PBEsol gives O3-type sodium chromite (remark: not the ground state) a unit cell volume (hexagonal axes, 12 atoms) of 121.8 Å³.